With r²SCAN+U, we obtain for the zinc manganese niobium oxide Zn2Mn2Nb2O9 in P-3c1 (at 300 K) a third-order force as a percentage of the second-order force for classical thermal displacements of 17, a percentage share of four-phonon interactions in the scattering of heat-conducting phonons of 22 and a wave-like tunneling share of κ_L in percent of 37.
With DFT-r2SCAN, we obtain for BaCdP2O7 in P-1 (at 300 K) a third-order force as a percentage of the second-order force for classical thermal displacements of 14, a percentage share of four-phonon interactions in the scattering of heat-conducting phonons of 15 and a wave-like tunneling share of κ_L in percent of 25.
With DFT-r2SCAN, we obtain for the lanthanum rhodium oxide LaRhO3 in Pnma (at 300 K) a third-order force as a percentage of the second-order force for classical thermal displacements of 17, a percentage share of four-phonon interactions in the scattering of heat-conducting phonons of 6 and a wave-like tunneling share of κ_L in percent of 6.
With DFT-r2SCAN, we obtain for CaZnSi2N4 in I-4 (at 300 K) a third-order force as a percentage of the second-order force for classical thermal displacements of 12, a percentage share of four-phonon interactions in the scattering of heat-conducting phonons of 6 and a wave-like tunneling share of κ_L in percent of 3.
Calculations on perovskite PrCrO3 (at 600 K) with r²SCAN+U yield a third-order force as a percentage of the second-order force for classical thermal displacements of 19, a percentage share of four-phonon interactions in the scattering of heat-conducting phonons of 9 and a wave-like tunneling share of κ_L in percent of 14.
Calculations on the strontium indium arsenide Sr3In2As4 in Pnnm (at 600 K) with r²SCAN+rVV10 yield a third-order force as a percentage of the second-order force for classical thermal displacements of 28, a percentage share of four-phonon interactions in the scattering of heat-conducting phonons of 15 and a wave-like tunneling share of κ_L in percent of 17.
With DFT-r2SCAN, we obtain for the magnesium gold oxide MgAuO2 in Cmmm (at 300 K) a third-order force as a percentage of the second-order force for classical thermal displacements of 15, a percentage share of four-phonon interactions in the scattering of heat-conducting phonons of 8 and a wave-like tunneling share of κ_L in percent of 2.
Calculations on Eu3GaO6 in Cmc21 (at 600 K) with DFT-r2SCAN yield a third-order force as a percentage of the second-order force for classical thermal displacements of 25, a percentage share of four-phonon interactions in the scattering of heat-conducting phonons of 8 and a wave-like tunneling share of κ_L in percent of 16.
Calculations on double perovskite Ba2CaTeO6 (at 600 K) with DFT-r2SCAN yield a third-order force as a percentage of the second-order force for classical thermal displacements of 20, a percentage share of four-phonon interactions in the scattering of heat-conducting phonons of 37 and a wave-like tunneling share of κ_L in percent of 21.
Calculations on ZnAl2Se3S in P1 (at 300 K) with DFT-r2SCAN yield a third-order force as a percentage of the second-order force for classical thermal displacements of 17, a percentage share of four-phonon interactions in the scattering of heat-conducting phonons of 7 and a wave-like tunneling share of κ_L in percent of 0.00.
Calculations on hexagonal perovskite RbNiCl3 (at 300 K) with r²SCAN+U yield a third-order force as a percentage of the second-order force for classical thermal displacements of 25, a percentage share of four-phonon interactions in the scattering of heat-conducting phonons of 30 and a wave-like tunneling share of κ_L in percent of 13.
With r²SCAN+rVV10, we obtain for KSbSeS in P-1 (at 300 K) a third-order force as a percentage of the second-order force for classical thermal displacements of 22, a percentage share of four-phonon interactions in the scattering of heat-conducting phonons of 13 and a wave-like tunneling share of κ_L in percent of 10.
Calculations on the lanthanum zirconium oxide La4Zr3O12 in P-1 (at 600 K) with DFT-r2SCAN yield a third-order force as a percentage of the second-order force for classical thermal displacements of 20, a percentage share of four-phonon interactions in the scattering of heat-conducting phonons of 9 and a wave-like tunneling share of κ_L in percent of 28.
With DFT-r2SCAN, we obtain for Ca4LuO(BO3)3 in Cm (at 300 K) a third-order force as a percentage of the second-order force for classical thermal displacements of 14.
Calculations on the strontium lutetium oxide SrLu2O4 in Cmcm (at 300 K) with DFT-r2SCAN yield a third-order force as a percentage of the second-order force for classical thermal displacements of 15, a percentage share of four-phonon interactions in the scattering of heat-conducting phonons of 8 and a wave-like tunneling share of κ_L in percent of 4.
Calculations on SrVO(PO4) in C2/c (at 300 K) with r²SCAN+U yield a third-order force as a percentage of the second-order force for classical thermal displacements of 15, a percentage share of four-phonon interactions in the scattering of heat-conducting phonons of 7 and a wave-like tunneling share of κ_L in percent of 10.
Calculations on TbH2Br in R-3m (at 600 K) with r²SCAN+rVV10 yield a third-order force as a percentage of the second-order force for classical thermal displacements of 26, a percentage share of four-phonon interactions in the scattering of heat-conducting phonons of 11 and a wave-like tunneling share of κ_L in percent of 6.
With DFT-r2SCAN, we obtain for the mercury molybdenum oxide Hg2Mo2O7 in P-1 (at 600 K) a third-order force as a percentage of the second-order force for classical thermal displacements of 21, a percentage share of four-phonon interactions in the scattering of heat-conducting phonons of 29 and a wave-like tunneling share of κ_L in percent of 39.
With r²SCAN+rVV10, we obtain for RhGeTe3 in R-3 (at 600 K) a third-order force as a percentage of the second-order force for classical thermal displacements of 23, a percentage share of four-phonon interactions in the scattering of heat-conducting phonons of 11 and a wave-like tunneling share of κ_L in percent of 2.
Calculations on YAl7N8 in Cm (at 300 K) with DFT-r2SCAN yield a third-order force as a percentage of the second-order force for classical thermal displacements of 12 and a percentage share of four-phonon interactions in the scattering of heat-conducting phonons of 2.
Calculations on FeOF in Pnma (at 600 K) with r²SCAN+U yield a third-order force as a percentage of the second-order force for classical thermal displacements of 25, a percentage share of four-phonon interactions in the scattering of heat-conducting phonons of 15 and a wave-like tunneling share of κ_L in percent of 16.
Calculations on ordered AlAs0.5P0.5 in I-42d (at 300 K) with DFT-r2SCAN yield a third-order force as a percentage of the second-order force for classical thermal displacements of 16, a percentage share of four-phonon interactions in the scattering of heat-conducting phonons of 6 and a wave-like tunneling share of κ_L in percent of 0.00.
With DFT-r2SCAN, we obtain for the zirconium iron palladium antimonide Zr2FePdSb2 in I-42d (at 600 K) a third-order force as a percentage of the second-order force for classical thermal displacements of 18, a percentage share of four-phonon interactions in the scattering of heat-conducting phonons of 6 and a wave-like tunneling share of κ_L in percent of 6.
With DFT-r2SCAN, we obtain for the niobium oxide Nb2O5 in P212121 (at 600 K) a third-order force as a percentage of the second-order force for classical thermal displacements of 20, a percentage share of four-phonon interactions in the scattering of heat-conducting phonons of 19 and a wave-like tunneling share of κ_L in percent of 42.
With DFT-r2SCAN, we obtain for the aluminum chromium sulfide Al3CrS6 in R3 (at 600 K) a third-order force as a percentage of the second-order force for classical thermal displacements of 22, a percentage share of four-phonon interactions in the scattering of heat-conducting phonons of 7 and a wave-like tunneling share of κ_L in percent of 16.
With DFT-r2SCAN, we obtain for the strontium magnesium ruthenium oxide Sr10MgRu4O20 in I4/m (at 600 K) a third-order force as a percentage of the second-order force for classical thermal displacements of 22 and a percentage share of four-phonon interactions in the scattering of heat-conducting phonons of 11.
With DFT-r2SCAN, we obtain for the lanthanum magnesium platinum oxide La2MgPtO6 in P21/c (at 300 K) a third-order force as a percentage of the second-order force for classical thermal displacements of 15, a percentage share of four-phonon interactions in the scattering of heat-conducting phonons of 5 and a wave-like tunneling share of κ_L in percent of 7.
With DFT-r2SCAN, we obtain for Be2(BO3)F in R-3c (at 600 K) a third-order force as a percentage of the second-order force for classical thermal displacements of 18.
With r²SCAN+U, we obtain for Rb2MnU3O11 in R-3c (at 300 K) a third-order force as a percentage of the second-order force for classical thermal displacements of 14, a percentage share of four-phonon interactions in the scattering of heat-conducting phonons of 8 and a wave-like tunneling share of κ_L in percent of 17.
Calculations on W2SeS3 in Pm (at 600 K) with r²SCAN+rVV10 yield a third-order force as a percentage of the second-order force for classical thermal displacements of 17, a percentage share of four-phonon interactions in the scattering of heat-conducting phonons of 5 and a wave-like tunneling share of κ_L in percent of 0.00.
With DFT-r2SCAN, we obtain for YbF3 in Pnma (at 300 K) a third-order force as a percentage of the second-order force for classical thermal displacements of 16, a percentage share of four-phonon interactions in the scattering of heat-conducting phonons of 5 and a wave-like tunneling share of κ_L in percent of 10.
Calculations on alpha-BiBr in C2/m (at 300 K) with r²SCAN+rVV10 yield a third-order force as a percentage of the second-order force for classical thermal displacements of 21, a percentage share of four-phonon interactions in the scattering of heat-conducting phonons of 18 and a wave-like tunneling share of κ_L in percent of 12.